Computed values

Crystal; Space group; Case; Functional; Remark; Result
Ca₂Bi₂Se₅ (calcium bismuth selenide); P3̄m1; vacancy on the Bi sublattice; r2SCAN+rVV10 with HSE06 band edges; further charges may be stable; "(+/3−) transition level above the valence band 0.54 eV; (+/3−) transition level below the conduction band 0.90 eV"
Be2SnSiAs4; I-4; As vacancy; r2SCAN with HSE06 band edges; -; "(+/0) donor level above the valence band 0.38 eV; (+/0) donor level below the conduction band 0.94 eV; (0/−) acceptor level above the valence band 0.98 eV; (0/−) acceptor level below the conduction band 0.33 eV"
alpha-tellurium dioxide; -; Nb-for-Te substitution; HSE06 hybrid DFT; further charges may be stable; "(+/−) transition level above the valence band 2.95 eV; (+/−) transition level below the conduction band 1.21 eV"
Cu₃P₄S₃Br₃; Pnma; vacancy on the S sublattice, 4c site (0.44, 0.25, 0.38); HSE06 hybrid DFT; -; "(0/−) acceptor level above the valence band 2.10 eV; (0/−) acceptor level below the conduction band 0.61 eV; (−/2−) double acceptor level above the valence band 2.63 eV; (−/2−) double acceptor level below the conduction band 0.08 eV"